Simulation summary

| Formula | Space group | Case | Functional | Remark | Result |
|---|---|---|---|---|---|
| zirconium copper germanide (Zr<sub>3</sub>Cu<sub>4</sub>Ge<sub>2</sub>) | P-62m, hexagonal | - | r2SCAN | - | vibrational Helmholtz energy A<sub>vib</sub> at 50 K 31 meV atom⁻¹; vibrational Helmholtz energy A<sub>vib</sub> at 100 K 28 meV atom⁻¹; vibrational Helmholtz energy A<sub>vib</sub> at 200 K 11 meV atom⁻¹; vibrational Helmholtz energy A<sub>vib</sub> at 298 K -17 meV atom⁻¹; vibrational Helmholtz energy A<sub>vib</sub> at 600 K -147 meV atom⁻¹; vibrational Helmholtz energy A<sub>vib</sub> at 1000 K -378 meV atom⁻¹ |
| lanthanum iron phosphide (LaFe<sub>2</sub>P<sub>2</sub>) | I4/mmm, tetragonal | (001) slab, top layer P, then 2 Fe | r2SCAN | - | E<sub>vac</sub> − E<sub>F</sub> 5.41 eV |
| lanthanum palladium oxide (La<sub>2</sub>PdO<sub>4</sub>) | P4/ncc, tetragonal | at 600 K | r2SCAN | - | phonon thermal conductivity 3.6 W/(m K); lattice thermal conductivity without isotope scattering 3.7 W/(m K); lattice thermal conductivity of a polycrystal with 100 nm grains 2.6 W/(m K); lattice contribution to the thermal diffusivity 1.5 mm²/s; volumetric heat capacity at constant volume 2.45 MJ/(m³ K); heat-capacity-weighted anharmonic phonon linewidth as a percentage of frequency 3.2 |
| Fe<sub>3</sub>Li<sub>9</sub>O<sub>2</sub>F<sub>14</sub> | P-1, triclinic | - | r2SCAN+U | - | magnetic moment 0.00 μ_B/atom |
| D019 Ir<sub>3</sub>W | P6<sub>3</sub>/mmc, hexagonal | - | r2SCAN | - | superconducting gap Δ 0.058 meV; London penetration length 46 nm; coherence length 1400 nm; γ (with electron-phonon mass enhancement) 6.9 mJ/(K² mol of formula units); total density of states at E<sub>F</sub> (spin up + spin down) 0.52 per eV per atom; ω<sub>p</sub> 5.1 eV |
| cubic ScAl<sub>3</sub> (110) on top of cubic SiGe (110) | - | - | r2SCAN+rVV10 | - | shortest nearest-neighbor distance across the interface 2.49 angstrom; interface dipole barrier -1.60 eV |
| B<sub>4</sub>PAs<sub>2</sub>Sb(11-20) surface | R3m, rhombohedral | 3.4 Å film | HISS+SOC | doubtful: it includes the strain energy of another functional's geometry | surface formation energy 1.09 J m-2 |
| C13H20BNO2 | P-1 | - | r2SCAN+rVV10 | - | calculated bandgap energy 4.01 eV |
| calcium zinc oxide (CaZnO<sub>2</sub>) | Pnma, orthorhombic | at 300 K | r2SCAN | - | 50% thermal conductivity accumulation frequency at 100 nm grain size 146 cm-1; 90% thermal conductivity accumulation frequency at 100 nm grain size 305 cm-1 |
| Ti<sub>4</sub>TaRh<sub>5</sub> intermetallic | P4/mmm, tetragonal | - | r2SCAN | - | bulk elastic modulus 212 GPa |
| MgTiF6 | R-3 | (01-12) surface, ending in F over 2 F, from the bulk band edges | HSE06 | - | surface ionization potential 11.76 eV |
| Bi<sub>2</sub>NdO<sub>4</sub>Cl | P4/mmm, tetragonal | carriers: electrons | HSE06 with spin-orbit coupling where it matters, at 300 K | without spin-orbit coupling | n-type DOS effective mass m<sub>d</sub>* at the HSE06 level 0.31 mₑ |
| Y<sub>2</sub>AgIn<sub>8</sub> intermetallic | P4/mmm, tetragonal | - | r2SCAN | - | rigidity modulus 23.1 GPa; E-modulus 61.4 GPa; Poisson's ratio ν 0.33; density 7.40 g/cm^3; bulk modulus 59.6 GPa; universal anisotropy index A^U 0.11 |
| MgBiIO<sub>6</sub> | P312, trigonal | - | r2SCAN | - | average on-site harmonic force constant for bismuth 142 N/m; average on-site harmonic force constant for magnesium 193 N/m; average on-site harmonic force constant for iodine 850 N/m; average on-site harmonic force constant for oxygen 212 N/m |
| strontium hafnium oxide (Sr<sub>2</sub>HfO<sub>4</sub>) | P4<sub>2</sub>/ncm, tetragonal | - | r2SCAN | - | formation enthalpy -3.45 eV atom⁻¹ |
| barium chromium oxide (Ba<sub>2</sub>Cr<sub>7</sub>O<sub>14</sub>) | R-3m, rhombohedral | - | r2SCAN+U | - | Ba 5p PDOS per atom integrated over occupied states 5.9; E<sub>F</sub>-referenced center of mass of the occupied Ba 5p partial DOS -11.97 eV; Cr 3d PDOS per atom integrated over occupied states 4.0; E<sub>F</sub>-referenced center of mass of the occupied Cr 3d partial DOS -3.28 eV; O 2p PDOS per atom integrated over occupied states 5.0; E<sub>F</sub>-referenced center of mass of the occupied O 2p partial DOS -4.09 eV |